When MnLi₃O₄ [Pmn2₁] is calculated with r2SCAN+U, the spin splitting between the valence band edges is 1.24 eV and the opposite-spin CBM relative to the overall CBM is 0.90 eV.

We ran r2SCAN meta-GGA on Np₂Ce₂N₇ [Fd3̄m] and found that its spin splitting between the valence band edges is 0.06 eV and its opposite-spin CBM relative to the overall CBM is 0.04 eV.